{"compound": "YTiTaO6", "space_group": "P3", "method": "r2SCANh", "magnetic moment [μB/formula unit]": 0.00}
{"compound": "sulvanite-type Cu3VSe4", "method": "HSE", "net moment [μB per formula unit]": 0.00}